{"formula": "hexagonal In₃Sc₅Zr", "sg": "P6₃/mcm", "xc": "r2SCAN meta-GGA", "E_hull [meV per atom]": 0.0, "cohesive energy of the solid [eV atom⁻¹]": 4.13, "N(EF) [per eV per atom]": 0.69, "bare electronic specific heat coefficient γ [mJ/(mol K²)]": 14.58, "D_calc [g/cc]": 5.32}